Crystal; Space group; Case; Functional; Electronic specific heat coefficient [mJ/(mol K²)]
trigonal ordered NbReS2.5Te1.5; P3m1, no. 156; -1% biaxial strain in the (0001) plane; PBEsol+DMFT; 14.106
cubic CoTi; Pm-3m, no. 221; +2% biaxial strain in the (110) plane; PBEsol+DMFT; 9.850
trigonal ordered Hf1.5Ti0.5BiP; P3m1, no. 156; -; PBEsol+DMFT; 2.588
monoclinic Ca2CuF8; C2/m, no. 12; +3% biaxial strain in the (010) plane, other dimensions held; PBEsol+DMFT; 47.42